Simulation summary

| compound | space group | functional | absolute value of eQV_zz/h at the boron nucleus [MHz] | frequency of the uppermost B NQR line [MHz] | Vzz(P) [×10²¹ V/m²] | η of the EFG at P |
|---|---|---|---|---|---|---|
| rhombohedral Pt6Ba2BP | R-3m, #166 | r²SCAN | 0.700 | 0.350 | -1.70 | 0.00 |